Compound, Space group, Method, Remark, Result
Zn2HgSe2Te, Cm, GGA-PBEsol, doubtful: it relaxed to a cell whose proportions differ from the given one's by over 8%, unit cell volume (12 atoms) 314.0 Å³
YLu2ScO6, R3, GGA-PBEsol, -, unit cell volume (hexagonal axes) 421.2 Å³; number of atoms in the cell 30; volume per atom 14.04 Å³
SrEr2S4, #62, HSE, -, unit cell volume 672.0 Å³; number of formula units Z 4
beta-tin, #141, MS2, -, unit cell volume 106.0 Å³; number of atoms in the cell 4
Mo2B3, #44, r²SCAN, -, unit cell volume (Z = 2) 96.81 Å³
Hf5InPt4, #12, HSEsol, -, unit cell volume (20 atoms) 412.3 Å³
FeRhIr6, #123, r²SCAN, -, unit cell volume 111.4 Å³; number of atoms in the cell 8
Mo5NiP2, #81, r2SCAN+rVV10, -, unit cell volume 442.6 Å³; number of atoms in the cell 32
ordered ZnHf0.75Zr0.25O3, #146, SevenNet-l3i5 (machine-learned potential), -, unit cell volume (hexagonal axes) 717.8 Å³; number of atoms in the cell 60
PbTaF7, #11, r2SCAN0, -, unit cell volume 240.8 Å³; number of atoms in the cell 18
Ti2VMo3Os, #62, r²SCAN, -, unit cell volume 419.4 Å³; number of formula units Z 4
ZrTiRh, #129, r²SCAN, -, unit cell volume (6 atoms) 103.5 Å³
ordered Ga0.5Al0.5P, #156, LDA, -, unit cell volume 158.6 Å³; number of atoms in the cell 8
PtAgCu2, P2/m, GGA-PBEsol, -, unit cell volume 55.33 Å³; number of formula units Z 1
SC16 GaAs, Pa-3, GFN1-xTB (tight binding), -, unit cell volume 353.2 Å³; number of formula units Z 8; volume per atom 22.07 Å³
ordered VS1.5Se0.5, #156, PBE+D3(BJ), -, unit cell volume 102.7 Å³; number of atoms in the cell 6; volume per atom 17.11 Å³
LiZrIn6, #123, r²SCAN, -, unit cell volume (8 atoms) 178.9 Å³; volume per atom 22.36 Å³
Al2Cu, #164, EAM (force field), -, unit cell volume (Z = 1) 41.34 Å³
BiInSb2S6, #8, PBEsol+D3(BJ), -, unit cell volume (Z = 2) 449.7 Å³
Ta3Pt4, I4/mmm, PET-OMAD-S (machine-learned potential), -, unit cell volume (14 atoms) 226.9 Å³; volume per atom 16.21 Å³
Ti6Nb2VZn3, #65, r2SCAN+SOC, -, unit cell volume (24 atoms) 385.2 Å³
cubic perovskite lithium barium fluoride, -, rev-vdW-DF2, -, unit cell volume 63.91 Å³; number of formula units Z 1
Zr2VGa3, #166, PET-OMat-S (machine-learned potential), -, "unit cell volume (hexagonal axes, Z = 3) 311.4 Å³; volume per atom 17.30 Å³"
TiGeO4, #65, vdW-DF-cx, -, unit cell volume (12 atoms) 121.8 Å³; volume per atom 10.15 Å³